Ba3Pd4As4 in C2/m, No. 12 | r²SCAN | DOS at the Fermi level 0.48 per eV per atom
Ba3HfNb4O15 in P4bm | r²SCAN | high-frequency dielectric constant 4.93 | lowest zone-center optical phonon frequency 15 cm⁻¹ | highest Γ-point phonon frequency including LO–TO splitting 881 cm⁻¹ | mean wavenumber of the polar vibrational modes 16 cm⁻¹